DFT results

According to DFT-HSE06, PdAg2ScIn2 in No. 139 (remark: doubtful: it includes the strain energy of another functional's geometry) has an energy of mixing from In2ScPd3 and In2ScAg3 in the P4/mmm structure of -22.08 meV/atom.